Calculated properties

Calculations on the Zr5Te4(110)/Sb2Te(0001) interface with r²SCAN+rVV10 yield a work per unit area to separate the interface into two free surfaces of 0.586 J m⁻², a shortest interfacial contact distance of 2.93 Å and a V_CPD of -0.843 eV.
With r²SCAN+rVV10, we obtain for the K2Se(110)/CuInS2(110) interface a work per unit area to separate the interface into two free surfaces of 0.802 J m⁻², a shortest interfacial contact distance of 2.62 Å and an interface dipole Δ of -2.27 eV.